First-principles data

With r2SCAN+rVV10, we obtain for W3MoSe8 (P-6m2) a theoretical least direct gap with spin-orbit coupling of 1.12 eV.
With DFT-r2SCAN, we obtain for Cu2 Hf1 Se2 Te1 (#12) a theoretical least direct gap with spin-orbit coupling of 0.62 eV.
Calculations on the rubidium magnesium mercury iodide Rb2MgHgI6 (#1) with r2SCAN+rVV10 yield a theoretical least direct gap with spin-orbit coupling of 1.56 eV.
Calculations on Ag1 N1 O5 Te1 (#60) with DFT-r2SCAN yield a theoretical least direct gap with spin-orbit coupling of 2.38 eV.
Calculations on CaMg(TeO3)2 (C2/c) with DFT-r2SCAN yield a theoretical least direct gap with spin-orbit coupling of 3.68 eV.
Calculations on Na3 O4 Sb1 (#13) with DFT-r2SCAN yield a theoretical least direct gap with spin-orbit coupling of 3.08 eV.
Calculations on Lu1 O6 Sb1 Sr2 (#12) with DFT-r2SCAN yield a theoretical least direct gap with spin-orbit coupling of 4.38 eV.
With r2SCAN+rVV10, we obtain for Cl2 Ru1 Te8 (#15) a theoretical least direct gap with spin-orbit coupling of 0.33 eV.